At the DFT (PBEsol) level, Co4N in Pm-3m, #221 (+1.5% biaxial strain in the (111) plane) shows a lowest zone-centre optic mode frequency (negative when imaginary) of 97.18 cm-1. According to r²SCAN+rVV10 shifted to the HSE06 gap, C10H10F4N3NbO in Cc, #9 has a direct absorption onset at α = 1 μm⁻¹ of 3.82 eV, a calculated E_onset − E_g of 0.24 eV, a direct absorption onset at α = 10 μm⁻¹ of 3.82 eV, an absorption coefficient at 589 nm from direct transitions of 0.00 per μm and an ideal solar cell efficiency η (thickness L = 0.5 μm, direct absorption) of 0.2 %. At the r²SCAN with spin–orbit coupling level, n-type conduction in Ga2Ba3O6 in I4/mmm, #139 shows a maximum PF/τ at 300 K of 3.3 ×10¹⁰ W/(m K² s), a maximum PF/τ at 600 K of 8.7 ×10¹⁰ W/(m K² s) and a maximum PF/τ at 900 K of 14 ×10¹⁰ W/(m K² s). At the GW (G₀W₀@r²SCAN) level, ordered CdTe0.5Se0.5 in R3m, #160 shows a calculated bandgap energy of 1.30 eV. At the r²SCAN shifted to the HSE06 gap level, ErTb3Li4S8 in R-3m, #166 shows a n_o(589 nm) of 2.49 and an index of refraction for c-polarized light (589 nm) of 2.37. At the r²SCAN+rVV10 level, CdMgCaCl6 in P-31c, #163 shows a conduction-band effective mass of 0.56 m₀. At the hybrid DFT (HSE06) level, a disordered solid solution of Bi0.75Eu0.25VO4 in I41/amd, #141 shows a calculated bandgap energy of 2.75 eV. According to MACE-MPA-0+D3(BJ) (machine-learned potential), BiBa2SbO5 in P21, #4 has a volume per atom of 18.4 Å³ per atom. At the hybrid DFT (HSE06) level, SnGe3O8 in Immm shows a calculated bandgap energy of 3.28 eV. At the DFT (r2SCAN) level, Hf2CeN4 in Cmcm, #63 shows a 2p-projected electron count per N site in the occupied bands of 4.0 and a nitrogen 2p band centre (filled states only, Fermi level at zero) of -2.62 eV. According to r²SCAN+U+rVV10, monoclinic CoC2O4·2H2O (20-1) (CoC2O4 termination above 2 H, from the bulk band edges) has a surface EA of 3.06 eV. According to DFT (r2SCAN), Fe-B-Ta glass (20 at.% B and 6 at.% Ta, balance Fe) (remark: a learned potential made the glass) has a ρ of 8.271 g/cm3, an average bond length of 2.496 angstrom and an energy of formation from the elements of 0.0202 eV atom⁻¹. At the DFT (r2SCAN) level, AlAu3Mg2Gd3 in Amm2, #38 shows a 3p-projected electron count per Al site in the occupied bands of 2.6 and an aluminum 3p band centre (filled states only, Fermi level at zero) of -2.58 eV. According to r²SCAN with spin–orbit coupling, C10H9AgF3N3O3S in P-1 has an E_g (r2SCAN+SOC) of 3.50 eV. According to DFT (r2SCAN), AgPdSrBa in Amm2, #38 (+1% biaxial strain in the (001) plane) has a unit cell dimension a of 4.820 angstrom, a lattice constant b of 4.484 angstrom, a c of 11.70 angstrom, a mass density of 5.768 g/cm3, a mean nearest-neighbour (NN) spacing of 3.083 angstrom and a shortest bond length from Sr to its first coordination sphere of 3.240 angstrom. According to DFT (r2SCAN), Au3P11 in Cm, #8 has a Raman shift Δν̃ of the most intense peak of 292 cm-1, a % of total integrated Raman intensity in the dominant peak of 11, a differential Raman cross section per unit volume of the strongest line of 6000 ×10⁻⁹ per cm per sr, a total Raman scattering efficiency S of 53000 ×10⁻⁹ per cm per sr and an isotropic average of the electronic dielectric tensor of 13.93. According to r²SCAN+D4, PtC8S4F12 in P21/c has a mass density of 2.97 g/cm3 and an energy above the lowest-energy combination of other phases of 162 meV per atom. According to DFT (r2SCAN), AlPdY6 in I4/mmm, #139 has a mean net atomic charge of Y from Bader analysis of 0.68 e, a mean net atomic charge of Pd from Bader analysis of -1.99 e and a mean net atomic charge of Al from Bader analysis of -1.80 e. According to hybrid DFT (HSE06), Cl on O's site in Mg3WO6 in R-3 (site 18f at 0.02 0.2 0.4) (remark: further charges may be stable) has an ε(+/0) − E_v of 4.04 eV and an E_c − ε(+/0) of 0.76 eV. At the r²SCAN+rVV10 level, MgBaTe2 in Pnma, #62 shows a formation energy of -1.54 eV atom⁻¹. At the r²SCAN+U level, Sr2YMnO5 in Cmc21 shows a spontaneous polarization of 49.8 μC/cm2 and an upper-bound estimate of the polarization reversal barrier E_b of 101 meV per atom. According to hybrid DFT (HSE06), SnPd2Ti2 (10-11) in R-3m, #166 (11.1 Å film) has an electron work function of 3.85 eV. At the HSE06 with spin–orbit coupling level, holes in the valence band of ZnCa2Sb2 in Cmc21, #36 shows a peak thermoelectric power factor per relaxation time at 300 K for a thermopower magnitude of 100 μV/K or more of 2.7 ×10¹⁰ W/(m K² s). At the r²SCAN+rVV10 level, AlGa2Te3 in C2/m, #12 (remark: without LO-TO splitting) shows an ω_max(Γ) of 371 cm-1. According to HSE06 with spin–orbit coupling, holes in the valence band of Ca6Ge2NF in Fm-3m, #225 has a S (900 K, doping 1e+18 cm⁻³) of 333 μV K⁻¹, a S (900 K, doping 1e+19 cm⁻³) of 367 μV K⁻¹, a S (900 K, doping 1e+20 cm⁻³) of 198 μV K⁻¹ and a S (900 K, doping 1e+21 cm⁻³) of 84 μV K⁻¹. According to hybrid DFT (HSE06), Mn2Li3Cl7 in Cmc21, #36 has a maximum absolute local magnetic moment on Mn (atomic-sphere integration) of 4.48 Bohr magnetons. At the hybrid DFT (HSE06) level, Ni6SiAs in P4/mmm, #123 shows a lowest zone-centre optic mode frequency (negative when imaginary) of 118.2 cm-1. According to DFT (r2SCAN), Pd2La5O12 in C2/m, #12 has an elastic constant C44 of 43.3 GPa, an elastic constant C55 of 50.9 GPa, an elastic constant C66 of 50.9 GPa, an elastic constant C15 of 16.2 GPa, an elastic constant C25 of 0.7 GPa and an elastic constant C35 of 2.3 GPa. According to DFT (r2SCAN), Y5MgRu4 in P4/mmm has a 4d-projected electron count per Y site in the occupied bands of 2.1, an yttrium 4d band centre (filled states only, Fermi level at zero) of -1.79 eV, a 4d-projected electron count per Ru site in the occupied bands of 7.5 and a ruthenium 4d band centre (filled states only, Fermi level at zero) of -1.55 eV. According to r²SCAN+rVV10, KBa4Sr3Bi3Te3 in R3 has a formation energy of -1.49 eV atom⁻¹. At the DFT (r2SCAN) level, Nb2Ca2O7 in C2/m, #12 (at 600 K) shows a cubic force at classical thermal amplitudes (% of harmonic) of 21, a Γ_4ph as a percentage of Γ_total for heat-carrying phonons of 21 and a tunnelling contribution as a percentage of thermal conductivity of 24. According to DFT (r2SCAN), GaNiMn6N2 in Fm-3m, #225 has a G of 93.6 GPa, an E-modulus of 232 GPa, a lateral contraction ratio ν of 0.24, a mass density of 6.67 g/cm3, a bulk modulus under hydrostatic loading of 147 GPa and a universal elastic anisotropy (A_U) of 0.07.